[r2SCAN meta-GGA] Ba₂PuAmO₆ (Fm-3m, No. 225): shortest Pu–O distance = 2.19 angstrom, shortest Am–O distance = 2.20 angstrom, shortest Ba–O distance = 3.11 angstrom
[r2SCAN meta-GGA] YNiIr₂Si₂ (Imma, No. 74): shortest Ni–Si distance = 2.33 angstrom, shortest Ir–Si distance = 2.43 angstrom, shortest Y–Ir distance = 3.02 angstrom